r2SCAN meta-GGA run on LaZnB5O10 (P21/c) finished: C46 = -4.6 GPa
r2SCAN meta-GGA run on Ca2Ag3InSn4 (P-4m2) finished: C11 = 82.3 GPa, C12 = 46.9 GPa, C13 = 37.9 GPa, C33 = 122 GPa, C44 = 20.3 GPa, C66 = 20.2 GPa
r2SCAN meta-GGA run on CsGa2P5O16 (Pc) finished: C46 = -3.0 GPa
r2SCAN meta-GGA run on VRhB3 (Cmcm) finished: C44 = 203 GPa, C55 = 170 GPa, C66 = 161 GPa
r2SCAN meta-GGA run on MgGe2O5 (P-1) finished: C45 = 3.6 GPa, C46 = 2.3 GPa, C56 = 18.9 GPa
r2SCAN meta-GGA run on MgTiPt6 (P4/mmm) finished: C11 = 337 GPa, C12 = 177 GPa, C13 = 179 GPa, C33 = 333 GPa, C44 = 125 GPa, C66 = 125 GPa
r2SCAN meta-GGA run on Au4In3Sn2Sb (P3m1) finished: C11 = 96.4 GPa, C12 = 75.0 GPa, C13 = 58.8 GPa, C33 = 123 GPa, C44 = 16.4 GPa, C14 = 1.4 GPa
r2SCAN meta-GGA run on AlOF (P21/c) finished: C46 = -2.3 GPa
r²SCAN+rVV10 run on BaYAgS3 (P21/m) finished: C46 = 0.7 GPa
r2SCAN meta-GGA run on LiCuO (I4/mmm) finished: C11 = 142 GPa, C12 = 86.5 GPa, C13 = 44.1 GPa, C33 = 109 GPa, C44 = 25.3 GPa, C66 = 70.4 GPa
r2SCAN meta-GGA run on Sc4RhIr3 (I4/mmm) finished: C11 = 275 GPa, C12 = 114 GPa, C13 = 132 GPa, C33 = 253 GPa, C44 = 80.5 GPa, C66 = 61.0 GPa
r²SCAN+rVV10 run on CuTiPSe5 (P-1) finished: C11 = 100 GPa, C12 = 7.5 GPa, C13 = 12.5 GPa, C22 = 28.3 GPa, C23 = 10.1 GPa, C33 = 51.0 GPa